Simulation summary

| Crystal | Space group | Functional | Remark | Magnetic moment [μB per formula unit] |
|---|---|---|---|---|
| triclinic Li₃Ag₃Sb₂S₆ | P1 | r²SCAN+rVV10 | - | 0.00 |
| tetragonal Cs₂VCl₅Br | I4mm | r2SCAN | another spin order may be lower | 1.00 |
| rhombohedral Co₃Ni₂AgIn₂ | R3m | BEEF-vdW | another spin order may be lower | 4.93 |
| orthorhombic Ti₂MoSi | Ama2 | r2SCAN | the magnetic order is undecided | 0.00 |
| orthorhombic LaMnGeO₅ | Pbam | r²SCAN+U | - | 0.00 |
| trigonal Na₈Sb₂S₉ | P-3m1 | r2SCAN | - | 0.00 |
| monoclinic lithium iron sulfide (Li₂FeS₂) | C2/m | r2SCAN | - | 0.00 |
| orthorhombic EuPtGa | Pnma | PBE+U | other calculations of this phase find no net moment | 7.2 |
| trigonal YAgCoF₆ | P321 | r2SCAN | another spin order may be lower | 3.00 |
| MoAlB MAB phase | Cmcm | PBEsol | - | 0.00 |
| monoclinic La₂InGaO₆ | P2₁/c | HSE06 | - | 0.00 |
| ZrNi4P2 | P42/mnm | r2SCAN | - | 0.00 |
| Y2Co11Ni6 | R-3m | PBE | - | 19.2 |
| tetragonal Lu₄ReTe₂ | I4/mcm | PBEsol | - | 0.00 |
| monoclinic Ca₄Ti₂Ta₃N₉ | P2/m | PBEsol | - | 0.00 |
| orthorhombic Ca₃ZrO₅ | Cmcm | r2SCAN | - | 0.00 |
| RbICl | P42/m | PBE | - | 0.00 |
| hexagonal ThAu₂ | P6/mmm | r2SCAN | - | 0.00 |
| ReTcB4 | Pmmn | r2SCAN | - | 0.00 |
| tetragonal SnGeAs₂ | I-42d | r2SCAN | - | 0.00 |
| tetragonal CoTaO₄ | I4₁md | r²SCAN+U | - | 0.00 |
| YRu2O6 | P-31m | r2SCAN | - | 0.00 |
| GdCd2 | P6/mmm | r2SCAN | - | 7.78 |
| tetragonal Ba₃Tb₂O₅I₂ | I4/mmm | r²SCAN+rVV10 | 4f moments left out | 0.00 |